Simulation summary

compound & space group & system & functional & average electron velocity over the first 50 nm at 20 kV/cm [10⁷ cm/s] & μe along the field (Monte Carlo) [cm2/V·s] \\
\hline
silver beryllium tin sulfide Ag2BeSnS4 & I-4 & bands: hse06, direction: fastest, kelvin: 300, field: 20, length: 50 & ensemble Monte Carlo (on r2SCAN's valleys corrected by HSE06) & 0.70 & 530 \\